{"formula": "InAsO4 (indium orthoarsenate)", "sg": "I41/a", "xc": "r2SCAN", "shear modulus [GPa]": 57.7, "Young's modulus E [GPa]": 155, "Poisson's coefficient ν": 0.34, "ρ_calc [g/cc]": 6.45, "bulk modulus [GPa]": 152, "Ranganathan–Ostoja-Starzewski anisotropy index": 0.71}
{"formula": "(001)-oriented Al7GaN8 surface", "sg": "Cm", "case": "Al2N2-terminated, with Al2N2 and Al2N2 beneath, from the bulk band edges", "xc": "r2SCAN", "valence band maximum below the vacuum level [eV]": 6.16}
{"formula": "CsYIn2Br5Cl", "sg": "P1", "xc": "HSE06", "bulk modulus [GPa]": 11}
{"formula": "Y2AsSe", "sg": "P4/mmm", "xc": "r2SCAN", "resistivity × MFP, worst axis [×10⁻¹⁶ Ω m²]": 18.2}
{"formula": "SrCaCrP2O8", "sg": "P-1", "xc": "r²SCAN+U shifted to the HSE06 gap", "direct absorption edge (α = 1 μm⁻¹) [eV]": 4.97, "theoretical E_onset − Eg [eV]": 0.03, "direct absorption edge (α = 10 μm⁻¹) [eV]": 5.86, "absorption coefficient at 589 nm from direct transitions [per μm]": 0.00, "limiting efficiency of a 0.5-micrometre-thick solar cell based on the direct absorption spectrum [%]": 0.0}
{"formula": "Sm3TaO7", "sg": "C2221", "case": "at 300 K", "xc": "r2SCAN", "frequency below which phonons contribute 50% of κL [cm⁻¹]": 47, "frequency below which phonons contribute 90% of κL [cm⁻¹]": 162}
{"formula": "Hf3SSeTe4", "sg": "P3m1", "case": "at a pressure of 4 GPa", "xc": "LDA", "D(E) averaged from about 0.2 eV below to about 0.2 eV above EF [states/eV per atom]": 0.272}
{"formula": "K2ZrWO6", "sg": "Fm-3m", "xc": "r²SCAN50", "theoretical bandgap [eV]": 6.52}
{"formula": "In2YLaS6", "sg": "Pmn21", "xc": "PBEsol", "mean electronic dielectric constant ε∞": 8.660, "zero-frequency electronic refractive index (directional average)": 2.943}
{"formula": "GaCd2CuTe4", "sg": "I-4", "case": "elements: metals", "xc": "HSE06", "minimum anti-site pair energy [eV]": 0.22}
{"formula": "rhombohedral lithium cobalt oxide (10-14) contacted by cubic LaPd3(110)", "xc": "r²SCAN+rVV10 with HSE06 band edges", "remark": "this method failed a lab check: a barrier's change between two metals on one substrate", "Schottky barrier height for electrons [eV]": 1.88, "Schottky barrier height for holes [eV]": 2.38}
{"formula": "CuPdNb3", "sg": "I4mm", "xc": "r2SCAN", "free-carrier plasma energy without interband screening [eV]": 4.39, "minimum Drude plasma frequency over polarization directions [eV]": 3.40, "position of the lowest plasmon resonance [eV]": 11.58, "total solar absorptance of an opaque surface [%]": 38, "light transmittance τv of a 10 nm layer [%]": 14, "hyperbolic spectral bandwidth Δ(ħω) [eV]": 0.00}
{"formula": "VNp3K2O12", "sg": "C2/m", "xc": "r2SCAN", "hole effective mass along b [m0]": 1.1, "hole mass along the a-axis [m0]": 1.9}
{"formula": "Sb4S3Te3", "sg": "P2/m", "case": "atomically thin sheet, 1L", "xc": "rVV10", "cleaving energy [J/m2]": 0.42}
{"formula": "BI3", "sg": "P63/m", "xc": "LDA", "frequency of the lowest Γ-point optical mode (negative values denote imaginary frequencies) [cm⁻¹]": 31.62}
{"formula": "Mn7F16", "sg": "R-3", "xc": "r²SCAN+U", "root-mean-square displacement of Mn along one axis at 298 K [angstrom]": 0.098, "root-mean-square displacement of F along one axis at 298 K [angstrom]": 0.129}